DFT results

With HSE06 + spin-orbit coupling, we obtain for LaPdAs (space group No. 194) a undoped Seebeck coefficient (a, 300 K) of -10 μV/K, a undoped Seebeck coefficient (a, 600 K) of 1 μV/K, a undoped Seebeck coefficient (a, 900 K) of 13 μV/K, a undoped Seebeck coefficient (c, 300 K) of -2 μV/K and a undoped Seebeck coefficient (c, 900 K) of -59 μV/K.
Calculations on C on O's site in Hf3O3N2 (space group Cm) (site 2a at 0.11 0 0.18) with DFT-HSE06 (remark: further charges may be stable) yield a transition level above valence band (+4/-2) of 2.03 eV and a transition level below conduction band (+4/-2) of 2.52 eV.
Calculations on LiTlZn2O4 (space group I-42m) with DFT-HSE06 yield a computed least direct gap of 1.84 eV, a computed band gap with spin-orbit coupling of 1.85 eV and a computed least direct gap with spin-orbit coupling of 1.85 eV.
Calculations on Mg<sub>8</sub>Zr<sub>16</sub>N<sub>24</sub>H (space group No. 1) (nonmagnetic calculation) with DFT-r2SCAN yield a density of 5.92 g/cm³, a cohesive energy of 6.20 eV/atom and a states at Fermi level of 0.164 per eV per atom.
With DFT-r2SCAN, we obtain for InVO4 (space group P-1) a computed band gap of 2.46 eV.
With DFT-r2SCAN, we obtain for a (0 0 1) slab of MnAl<sub>2</sub>Se<sub>3</sub>S (space group No. 1) (terminated by half a plane of Al, with 2 Se beneath, from the bulk band edges) a surface electron affinity of 4.69 eV.
With the study of adsorption in HSE06+D4 (starting from r²SCAN's structures), we obtain for a (11-20) slab of NaOCN (space group No. 160) an adsorption energy of H by HSE06+D4 of 1.21 eV.
Calculations on a (0 0 1) slab of Sr<sub>2</sub>Bi<sub>2</sub>O<sub>2</sub>Se<sub>3</sub> (space group No. 12) (terminated by half a plane of Se, with Bi beneath, from the bulk band edges) with DFT-r2SCAN yield a surface electron affinity of 3.32 eV.